According to r²SCAN, FeSc5 (space group C2/m, monoclinic) has a volume of the unit cell (Z = 2) of 262.1 Å³ and a volume per atom of 21.84 Å³.
According to HSE12s, Ga3HgAgBa (space group P63/mmc, hexagonal) has a volume of the unit cell (12 atoms) of 276.2 Å³ and a volume per atom of 23.02 Å³.